Simulation summary

Compound & Space group & Case & Method & Remark & Result \\
\hline
ZrVSnSe$_6$ & No. 8 & 2D form, 2 layers & rVV10 & doubtful & electron spin polarization in an energy window around E$_F$ 55.92 % \\
TiMnAs & No. 189 & spins parallel & DFT-LDA & - & electron spin polarization in an energy window around E$_F$ 7.39 %; largest atomic spin magnetic moment 0.387 Bohr magnetons \\
Fe$_5$PtPdNi$_3$ & No. 38 & (010) surface, 3.6 Å film & BLYP & doubtful & electron spin polarization in an energy window around E$_F$ -59.20 % \\